Calculated properties

1. Sn8SSe6Te (space group Cmmm): DFT (PBEsol) cell volume V 848.1 Å³, number of formula units Z 2
2. Be4B (space group P4/nmm): PBE0 unit cell volume (Z = 2) 78.10 Å³
3. double perovskite Ba2ScTaO6 (space group Fm-3m): hybrid DFT (HSE06) conventional cell volume 555.6 Å³, number of atoms in the cell 40
4. WGeO4 (space group R-3m): DFT (PBEsol) cell volume V (hexagonal axes, Z = 6) 1013 Å³
5. CuHfSi (space group P63/mmc): DFT (PBEsol) volume of the unit cell 90.60 Å³, number of atoms in the cell 6
6. tetragonal GeP: PET-OMAD-S (machine-learned potential) cell volume V (Z = 2) 70.09 Å³, volume per atom 17.52 Å³
7. LaI2Br (space group Cmc21): HSE06+D3 volume of the unit cell (16 atoms) 549.4 Å³, volume per atom 34.34 Å³
8. Bi2PbAu3 (space group P-6m2): DFT (r2SCAN) volume of the conventional unit cell 157.9 Å³, number of atoms in the cell 6
9. In2TlRbICl3 (space group Pm): DFT (PBEsol) unit cell volume 280.8 Å³, number of atoms in the cell 8
10. NbCs2OCl5 (space group I4mm): r²SCAN+D3(BJ) volume of the unit cell (18 atoms) 528.3 Å³, volume per atom 29.35 Å³
11. AgSrSb (space group P63/mmc): PBEsol+D3(BJ) unit cell volume (Z = 2) 154.8 Å³
12. Sn2GeSiO8 (space group I-4): MACE-MPA-0 (machine-learned potential) unit cell volume 249.9 Å³, number of formula units Z 2, volume per atom 10.41 Å³
13. YAg (space group Pm-3m): DFT (PBEsol) unit cell volume 46.06 Å³, number of atoms in the cell 2
14. AlGaBaTe4 (space group P4/nbm): PET-OMat-S+D3(BJ) (machine-learned potential) conventional cell volume (14 atoms) 474.8 Å³, volume per atom 33.91 Å³
15. fluorite-type ScH2 (space group Fm-3m): SevenNet-l3i5 (machine-learned potential) cell volume V 109.1 Å³, number of formula units Z 4
16. NiFe (space group Pmma): EAM (force field) unit cell volume (Z = 2) 45.67 Å³